{"compound": "ferric arsenate", "space_group": "Pbcn, No. 60", "system": "temperature: 300", "method": "Boltzmann equation in r2SCAN+U", "mean phonon Γ/ω at room temperature (r2SCAN+U BTE) [%]": 1.27, "κ_C/(κ_P + κ_C) at room temperature (r2SCAN+U phonon BTE) [%]": 4.06}